Simulation summary

Formula & Space group & Method & zz component of the Ca electric-field-gradient tensor in its principal axis system [×10²¹ V/m²] & Calcium electric field gradient (EFG) asymmetry parameter & Unsigned quadrupole coupling constant (QCC) of Ca [MHz] & Position of the highest-frequency peak in the calcium NQR spectrum [MHz] & zz component of the Ti electric-field-gradient tensor in its principal axis system [×10²¹ V/m²] & Titanium electric field gradient (EFG) asymmetry parameter \\
\hline
Ca2TiIr3Ge4 & P-4m2 & r²SCAN & 0.86 & 0.34 & 0.844 & 0.179 & 3.02 & 0.00 \\